monoclinic CoZrHfAs (space group P2<sub>1</sub>/m, #11) by r²SCAN => magnetic moment 0.00 μ_B/atom